Calculated properties

triclinic As6Ga10Ge5P14Zn5 [P1] by r2SCAN => shear modulus 53 GPa, Young's modulus 131 GPa
monoclinic Mo4Ta2TiW2 [C2/m] by r2SCAN => shear modulus 102 GPa, Young's modulus 270 GPa, Poisson's ratio (μ) 0.32, theoretical density 13.3 g/cm^3, B 244 GPa, AU 0.31
tetragonal KPrTe4 [P4/nbm] by r2SCAN+rVV10 => shear modulus 18.6 GPa, Young's modulus 46.1 GPa, Poisson's ratio (μ) 0.24, theoretical density 5.46 g/cm^3, B 26.9 GPa, AU 1.2
hexagonal Ga3Ge2La3Rh [P-62m] by r2SCAN => shear modulus 39.2 GPa, Young's modulus 99.6 GPa, Poisson's ratio (μ) 0.27, theoretical density 7.17 g/cm^3, B 71.4 GPa, AU 1.1
monoclinic C17H17NO4Zn [C2] by r2SCAN+rVV10 => shear modulus 4.9 GPa, Young's modulus 13.0 GPa, Poisson's ratio (μ) 0.32, theoretical density 1.58 g/cm^3, B 11.6 GPa, AU 1.9
tetragonal CuFSSr [P4/nmm] by r2SCAN+rVV10 => shear modulus 39 GPa, Young's modulus 101 GPa
Ag3Fe3Al2O3F12 [R32] by r2SCAN => shear modulus 19 GPa, Young's modulus 52 GPa
Li2CuSb [F-43m] by r2SCAN => shear modulus 39.4 GPa, Young's modulus 96.2 GPa, Poisson's ratio (μ) 0.22, theoretical density 5.30 g/cm^3, B 57.3 GPa, AU 2.2